DFT results

CHGNet 0.3.0 (machine-learned potential) run on Mg₂Pd (space group Fm-3m) finished: conventional cell volume (12 atoms) = 255.7 Å³, volume per atom = 21.31 Å³
HSE06 run on LuAl2N3 (space group Imm2) finished: conventional cell volume (12 atoms) = 147.1 Å³
HISS run on Sr₂ZnGa₃Al₄ (space group P-4m2) finished: conventional cell volume = 209.7 Å³, number of atoms in the cell = 10
r2SCAN run on CdZn3Se3Te (space group R3m) finished: conventional cell volume (hexagonal axes) = 615.0 Å³, number of atoms in the cell = 24
PBE run on TaAl₂ (space group Fm-3m) finished: conventional cell volume = 245.9 Å³, number of formula units Z = 4
r²SCANh run on Sr₂₄ZrGe₇O₄₀ (space group Imm2) finished: conventional cell volume = 2148 Å³, number of atoms in the cell = 144
r2SCAN run on Li₈Ti₄O₁₁ (space group P1) finished: conventional cell volume (23 atoms) = 212.3 Å³, volume per atom = 9.230 Å³
EAM (force field) run on PtNi₅ (space group P-62m) finished: conventional cell volume = 67.22 Å³, number of formula units Z = 1, volume per atom = 11.20 Å³
revPBE+D3 run on monoclinic cupric fluoride finished: conventional cell volume (Z = 2) = 73.08 Å³
vdW-DF-cx run on W₃SnS₇Se (space group P3m1) finished: conventional cell volume = 229.1 Å³, number of atoms in the cell = 12
MACE-MPA-0 (machine-learned potential) run on PtLiSi (space group F-43m) finished: conventional cell volume (12 atoms) = 187.0 Å³
r2SCAN run on Hf3NiP (space group Cmcm) finished: conventional cell volume = 369.9 Å³, number of atoms in the cell = 20
PBEsol run on ScMn₃Pt₁₂ (space group P4/mmm) finished: conventional cell volume (Z = 1) = 235.7 Å³, volume per atom = 14.73 Å³
vdW-DF2 run on Cd₂SeTe (space group P4/mmm) finished: conventional cell volume = 115.0 Å³, number of formula units Z = 1
r2SCAN run on Mn₂PdAu₂ (space group C2/m) finished: conventional cell volume = 159.1 Å³, number of atoms in the cell = 10, volume per atom = 15.91 Å³
PBEsol run on HfPd2Au (space group P4/mmm) finished: conventional cell volume = 66.30 Å³, number of formula units Z = 1
r2SCAN run on HfW₂C₃ (space group P6₃/mmc) finished: conventional cell volume = 131.0 Å³, number of formula units Z = 2, volume per atom = 10.92 Å³
r2SCAN run on Ta₈Si₃Ge (space group P422) finished: conventional cell volume (12 atoms) = 194.3 Å³
revPBE run on NbRh (space group P4/mmm) finished: conventional cell volume (2 atoms) = 32.34 Å³
LDA run on Hf₂NbZn (space group P4/mmm) finished: conventional cell volume (Z = 1) = 71.02 Å³, volume per atom = 17.75 Å³
PBEsol run on Rh₃Al₃Si (space group R-3m) finished: conventional cell volume (hexagonal axes, Z = 3) = 301.4 Å³
r2SCAN run on Lu₆Ni₂Sn (space group Immm) finished: conventional cell volume = 845.6 Å³, number of atoms in the cell = 36
r2SCAN run on CaPtCd₂ (space group Pnma) finished: conventional cell volume (16 atoms) = 358.2 Å³
LDA run on GeHfCSn (space group R3m) finished: conventional cell volume (hexagonal axes, Z = 3) = 240.5 Å³, volume per atom = 20.04 Å³